Simulation summary

rVV10 gives urea (CH4N2O) [P-42_1m] a cell volume V of 139.5 Å³ and a number of formula units Z of 2.

SCAN predicts that Li4MgZn3As4 [P-43m] has a volume of the conventional unit cell of 210.7 Å³, a number of formula units Z of 1 and a volume per atom of 17.56 Å³.

MACE-MPA-0 (machine-learned potential) gives Sc2In3AlN6 [Cm] a unit cell volume of 282.8 Å³ and a number of atoms in the cell of 24.

r²SCAN+rVV10 predicts that PuCCl [C2/m] has a volume of the unit cell of 240.7 Å³ and a number of formula units Z of 4.

r2SCAN predicts that CePt4In [F-43m] has a cell volume of 442.8 Å³, a number of atoms in the cell of 24 and a volume per atom of 18.45 Å³.

r2SCAN predicts that Nb5Se2S2 [C2/m] has a conventional cell volume of 324.5 Å³, a number of formula units Z of 2 and a volume per atom of 18.03 Å³.

LDA predicts that Pt3Sn [Fm-3m] has a unit cell volume of 254.3 Å³ and a number of formula units Z of 4.

PET-MAD-S 1.6 (machine-learned potential) predicts that ordered In0.5Ga0.5Te [I222] has a unit cell volume (16 atoms) of 495.3 Å³.

LDA predicts that Cd2Hg2ZnS5 [I-4m2] has a cell volume of 465.3 Å³ and a number of formula units Z of 2.

r2SCAN predicts that CoPt3 [Cmmm] has a unit-cell volume of 460.8 Å³ and a number of formula units Z of 8.

optPBE-vdW predicts that AuCuO2 [R-3m] has a unit cell volume (hexagonal axes) of 178.6 Å³, a number of atoms in the cell of 12 and a volume per atom of 14.88 Å³.

LAK gives RaSrSi [Pnma] a unit cell volume (12 atoms) of 461.8 Å³ and a volume per atom of 38.48 Å³.